First-principles data

MoB in I41/amd
functional: PBEsol
conventional cell volume: 162.8 Å³
number of atoms in the cell: 16
volume per atom: 10.18 Å³

CaMg₂N₆Na₂Si₂Sr in #5
functional: PBEsol
conventional cell volume (28 atoms): 352.8 Å³

As₄Se₃TeTi₂Zr₂ in #5
functional: PBEsol
conventional cell volume: 461.1 Å³
number of formula units Z: 2

Al₂B₄N₅Sb in #38
functional: rev-vdW-DF2
conventional cell volume: 302.3 Å³
number of formula units Z: 2
volume per atom: 12.60 Å³

MoO₄Sr in #166
functional: MACE-MPA-0 (machine-learned potential)
conventional cell volume (hexagonal axes): 224.6 Å³
number of atoms in the cell: 18

NbTcBe4 in F-43m
functional: r2SCAN
conventional cell volume: 252.7 Å³
number of formula units Z: 4

B₂GaN₂P in #119
functional: PBEsol+D3
conventional cell volume: 115.1 Å³
number of formula units Z: 2

AlGaP₂ in #115
functional: MS2
conventional cell volume: 82.46 Å³
number of formula units Z: 1
volume per atom: 20.61 Å³

ZnSi2Bi2 in P1
functional: r2SCAN+rVV10
conventional cell volume: 2012 Å³
number of atoms in the cell: 80
volume per atom: 25.15 Å³

IrSe2 in C2/m
functional: PBEsol
conventional cell volume: 341.9 Å³
number of atoms in the cell: 18

Cd₇Cu in #65
functional: PET-MAD-S 1.6 (machine-learned potential)
conventional cell volume (Z = 2): 324.3 Å³

As₂Cd₂Ra in #164
functional: PET-MAD-S 1.6 (machine-learned potential)
conventional cell volume (Z = 1): 145.7 Å³

Cd₁₁HfTe₁₆Zn₄ in #121
functional: r2SCAN+rVV10
conventional cell volume: 2111 Å³
number of atoms in the cell: 64
volume per atom: 32.99 Å³

B₂NbO₆Rb in #31
functional: r2SCAN
conventional cell volume: 281.4 Å³
number of atoms in the cell: 20

Ga₂O₄Sr in #182
functional: r2SCAN+rVV10
conventional cell volume (Z = 2): 207.3 Å³

CoNiSi₄ in #123
functional: GFN1-xTB (tight binding)
conventional cell volume (Z = 1): 84.98 Å³
volume per atom: 14.16 Å³

Al₃Mo₂ in #12
functional: r2SCAN+SOC
conventional cell volume (10 atoms): 150.6 Å³

Al₃As₂InP₂ in #35
functional: PBE0
conventional cell volume (16 atoms): 365.5 Å³

Y2MgSi2 in P4/mbm
functional: r2SCAN
conventional cell volume (Z = 2): 217.7 Å³

CSi in #194
functional: r2SCAN
conventional cell volume: 253.0 Å³
number of atoms in the cell: 24
volume per atom: 10.54 Å³

AsMg₂PSr in #156
functional: WC
conventional cell volume: 118.5 Å³
number of atoms in the cell: 5

CMo₂N₃Nb₂ in #10
functional: r2SCAN
conventional cell volume: 82.95 Å³
number of formula units Z: 1

Mo₃Ru₄Ti in #65
functional: PBE
conventional cell volume (16 atoms): 235.7 Å³

Al₂LaO₆Sc in #121
functional: r2SCAN
conventional cell volume (20 atoms): 203.6 Å³

HfMo₂N₃ in #164
functional: MACE-MPA-0 (machine-learned potential)
conventional cell volume: 66.89 Å³
number of atoms in the cell: 6
volume per atom: 11.15 Å³

NiAs-type AsTi
functional: PBEsol
conventional cell volume: 68.50 Å³
number of atoms in the cell: 4

Zn2SSe in P-4m2
functional: r2SCAN-L
conventional cell volume (8 atoms): 170.3 Å³

cubic NZr
functional: CHGNet 0.3.0 (machine-learned potential)
conventional cell volume (Z = 4): 98.28 Å³

HgIn₂O₄ in #227
functional: HSE06
conventional cell volume (56 atoms): 798.9 Å³

Cs4O in I-43m
functional: r2SCAN
conventional cell volume: 844.0 Å³
number of formula units Z: 2

BiScZr in #129
functional: vdW-DF3-opt2
conventional cell volume: 143.7 Å³
number of atoms in the cell: 6

AsHfNiSi in #129
functional: LDA
conventional cell volume (Z = 2): 117.3 Å³